formula & space group & theory & remark & total magnetic moment [μB per formula unit] \\
\hline
Mn1 Os1 W1 Zr1 & No. 119 & DFT-LDA & - & 0.00 \\
Cl3 Fe1 Tl1 & No. 12 & r²SCAN+U+rVV10 & - & 0.00 \\
red bronze KMo₃O₉ & - & vdW-DF3-opt2 & - & 0.00 \\
Ga1 In1 S2 & No. 2 & r²SCAN+rVV10 & - & 0.00 \\
LiHCO3 & C2 & r2SCAN meta-GGA & - & 0.00 \\
Ag1 F6 Fe1 Pb1 & No. 163 & r2SCAN meta-GGA & - & 0.00 \\
Cr1 Mo2 N1 Pd1 & No. 123 & HSE06 hybrid DFT & doubtful; another spin order may be lower & 1.04 \\
Fe1 N2 Ti1 & No. 51 & r2SCAN meta-GGA & - & 0.00 \\
SrCaCo2N2 & Pmmm & r2SCAN meta-GGA & - & 0.00 \\
Au2 Bi1 Li1 & No. 63 & r²SCAN+rVV10 & - & 0.00 \\
B2 Ca1 Ir3 & No. 191 & r2SCAN meta-GGA & - & 0.00 \\
La4 P1 S3 & No. 139 & r²SCAN+rVV10 & - & 0.00 \\
orthorhombic perovskite LaCrO₃ & - & HSE06 hybrid DFT & - & 0.00 \\
Bi1 Ga6 Li1 O12 & No. 148 & r²SCAN+rVV10 & - & 0.00 \\
Be6 Fe6 Sc1 & No. 71 & r2SCAN meta-GGA & the magnetic order is undecided & 11.04 \\
Ba4 Ca1 O15 V5 & No. 83 & PBE+U & another spin order may be lower & 5.0 \\